compound  symmetry  method  remark  direct absorption onset at α = 1 μm⁻¹ [eV]  computed onset–gap separation (E_onset − E_gap) [eV]  direct absorption onset at α = 10 μm⁻¹ [eV]  α_dir(589 nm) [per μm]  maximum theoretical PV efficiency for a 0.5-micrometer-thick absorber (direct absorption only) [%]
Rb3Pr2SmO6  #12  r²SCAN shifted to the HSE06 gap  4f levels left out  4.90  0.07  5.29  0.00  0.0
Rb2NaAlO3  #12  r²SCAN shifted to the HSE06 gap  -  5.01  0.75  5.77  0.00  0.0
NaTlB2Cl8  #148  r²SCAN+rVV10 shifted to the HSE06 gap  -  6.66  0.09  6.67  0.00  0.0
Sc(NH3)Br3  #2  r²SCAN+rVV10 shifted to the HSE06 gap  -  4.47  0.17  4.64  0.00  0.0
RbLi2BN2  I4/mmm  r²SCAN shifted to the HSE06 gap  -  5.22  0.77  5.85  0.00  0.0
Zr2ON2  P1  r²SCAN shifted to the HSE06 gap  -  3.30  0.51  3.94  0.00  2.4
maricite sodium cobalt phosphate  -  r²SCAN+U shifted to the HSE06 gap  -  4.98  0.04  5.93  0.00  0.0
Li7AmO6  #146  r²SCAN shifted to the HSE06 gap  -  3.10  0.31  4.51  0.00  3.3
Fr2HgCl4  #139  r²SCAN+rVV10 shifted to the HSE06 gap  -  3.86  1.29  4.02  0.00  0.1
C3H8NNaO6S  P21/c  r²SCAN+rVV10 shifted to the HSE06 gap  -  7.25  0.24  7.93  0.00  0.0
Ba3Fe(BO3)3  R-3  r²SCAN+U shifted to the HSE06 gap  -  3.74  0.02  4.17  0.00  0.4
KHIBr  #6  r²SCAN+rVV10 shifted to the HSE06 gap  -  4.99  0.16  5.30  0.00  0.0
perovskite copper selenite  -  r²SCAN shifted to the HSE06 gap  -  3.68  0.57  3.87  0.00  0.6
RbLiSeF6  #149  r²SCAN shifted to the HSE06 gap  -  5.83  0.16  5.93  0.00  0.0
Mg4ZnO4(OH)2  #164  r²SCAN+rVV10 shifted to the HSE06 gap  -  5.74  0.53  6.24  0.00  0.0
C7H8ClN3O4S2  P21  r²SCAN+rVV10 shifted to the HSE06 gap  -  4.29  0.02  4.30  0.00  0.0
TbSeBr  #59  r²SCAN+rVV10 shifted to the HSE06 gap  4f levels left out  3.76  0.58  3.83  0.00  0.6
brannerite-type copper metavanadate  #12  r²SCAN shifted to the HSE06 gap  -  3.46  0.19  3.83  0.00  1.4
Mn3In2Cl8  C2/m  r²SCAN+U+rVV10 shifted to the HSE06 gap  -  4.29  0.14  4.37  0.00  0.0
MgAl2Cl8 (magnesium tetrachloroaluminate)  #15  r²SCAN+rVV10 shifted to the HSE06 gap  -  6.80  0.18  7.67  0.00  0.0
RbYHgO3  #11  r²SCAN shifted to the HSE06 gap  -  3.99  0.28  4.38  0.00  0.1
Sr4HfO6  R-3c  r²SCAN shifted to the HSE06 gap  -  5.37  0.00  5.56  0.00  0.0
CaMg5S6  #12  r²SCAN shifted to the HSE06 gap  -  4.71  0.58  5.31  0.00  0.0
C10H12N2  P21/c  r²SCAN+rVV10 shifted to the HSE06 gap  -  5.03  0.01  5.38  0.00  0.0